formula & symmetry & functional & result \\
\hline
tetragonal LaNiSc$_2$ & P4mm & GGA-PBEsol & cell volume V (Z = 1) 89.39 Å³ \\
monoclinic O$_5$TiW & Cc & GGA-PBE & cell volume V (28 atoms) 330.2 Å³ \\
orthorhombic Ca$_3$O$_4$Zn & Cmmm & PBEsol+U & cell volume V (16 atoms) 199.5 Å³ \\
orthorhombic titanium(III) oxide chloride & Pmmn & r2SCAN+rVV10 & cell volume V (6 atoms) 101.2 Å³; volume per atom 16.86 Å³ \\
tetragonal AgCuPdSn & I$\bar{4}$m2 & vdW-DF2 & cell volume V (8 atoms) 151.1 Å³ \\
orthorhombic Mn$_4$Sn$_3$ & Pnma & r²SCAN & cell volume V (Z = 4) 546.3 Å³ \\
Cs2SiAsP & Ima2 & r2SCANh & cell volume V (Z = 4) 693.5 Å³ \\
monoclinic Rb$_2$SiTe$_4$ & P2$_1$/c & HSEsol & cell volume V (Z = 4) 1081 Å³ \\
tetragonal LaOSn & P4/nmm & LDA & cell volume V 132.6 Å³; number of formula units Z 2; volume per atom 22.10 Å³ \\
tetragonal Al$_2$BaTe$_4$ & I422 & GGA-PBEsol & cell volume V 476.1 Å³; number of atoms in the cell 14 \\
monoclinic mercuric tungstate & P2/c & r²SCAN & cell volume V 157.3 Å³; number of formula units Z 2 \\
tetragonal PdPtZn & I4mm & r²SCAN & cell volume V 86.10 Å³; number of atoms in the cell 6 \\
monoclinic ruthenium tetraphosphide & C2/c & r²SCAN & cell volume V 318.0 Å³; number of formula units Z 4; volume per atom 15.90 Å³ \\
monoclinic Ag$_7$Pt$_3$ & C2/m & EAM (force field) & cell volume V (20 atoms) 315.7 Å³ \\
tetragonal BaPtSn$_3$ & I4mm & optB86b-vdW & cell volume V (10 atoms) 270.4 Å³ \\
monoclinic thallous telluride & C2/c & r2SCAN+D3 & cell volume V (132 atoms) 4422 Å³ \\